Crystal	Space group	System	Method	Result	observed
BaP2N4	P6322, No. 182	-	HSE06	computed least direct gap 4.42 eV	-
Na3AcBi2Se6	C2/m, No. 12	-	HSE06	computed least direct gap 2.82 eV; computed band gap with spin-orbit coupling 1.94 eV; computed least direct gap with spin-orbit coupling 2.13 eV	-
RbHTe	Amm2, No. 38	-	HSE06	computed least direct gap 1.66 eV; computed band gap with spin-orbit coupling 0.92 eV; computed least direct gap with spin-orbit coupling 1.45 eV	-
ordered ZnTe0.5Se0.5	P-4m2, No. 115	-	HSE06	computed least direct gap 1.99 eV	ZnTe0.5Se0.5 (alloy, F-43m): band gap 2.12 eV
BaSbSe2F	P-1, No. 2	-	r2SCAN+rVV10	computed least direct gap 1.67 eV; computed band gap with spin-orbit coupling 1.34 eV	-
LuScO2I2	C2/m, No. 12	-	HSE06	computed least direct gap 3.76 eV; computed band gap with spin-orbit coupling 3.32 eV; computed least direct gap with spin-orbit coupling 3.61 eV	-
NaCa2AcO4	I4/mmm, No. 139	-	HSE06	computed least direct gap 4.44 eV; computed band gap with spin-orbit coupling 3.94 eV; computed least direct gap with spin-orbit coupling 3.98 eV	-
Cs2CaSnBr6	Fm-3m, No. 225	-	HSE06	computed least direct gap 3.87 eV; computed band gap with spin-orbit coupling 3.78 eV; computed least direct gap with spin-orbit coupling 3.78 eV	-
barium manganese arsenide	I4/mmm, No. 139	single point on the r2SCAN geometry	HLE17	computed least direct gap 1.15 eV	-
SbTe2F6	P-1, No. 2	-	HSE06	computed least direct gap 1.54 eV	-
ordered Ga0.5Al0.5Sb	R3m, No. 160	-	HSE06	computed least direct gap 0.99 eV; computed band gap with spin-orbit coupling 0.76 eV	-
Ag2RuO4	C2/m, No. 12	-	HSE06	computed least direct gap 0.83 eV; computed band gap with spin-orbit coupling 0.42 eV; computed least direct gap with spin-orbit coupling 0.84 eV	-